| formula | space group | method | remark | result |
|---|---|---|---|---|
| TiRuRhCo | Pmmm | PBE | - | unit cell volume 53.55 Å³; number of formula units Z 1 |
| Ga2Al2P3Sb | P3m1 | r²SCAN | - | unit cell volume 179.1 Å³; number of formula units Z 1 |
| YHfIr2 | Immm | MACE-MPA-0 (machine-learned potential) | doubtful | volume of the conventional unit cell (8 atoms) 152.3 Å³; volume per atom 19.03 Å³ |
| YAgS2 | R-3m, no. 166 | r²SCAN | - | cell volume V (hexagonal axes) 257.2 Å³; number of formula units Z 3; volume per atom 21.43 Å³ |
| CoMg | Pm-3m, no. 221 | HISS | doubtful | unit-cell volume (Z = 1) 33.89 Å³ |
| Ba4Mo3O10 | I4/mmm | r²SCAN | - | unit cell volume (34 atoms) 486.5 Å³; volume per atom 14.31 Å³ |
| Sn | Pm-3m, no. 221 | r²SCAN | - | unit cell volume 28.57 Å³; number of atoms in the cell 1 |
| Ag2HfI6 | R-3, no. 148 | vdW-DF | - | unit cell volume (hexagonal axes) 1076 Å³; number of formula units Z 3 |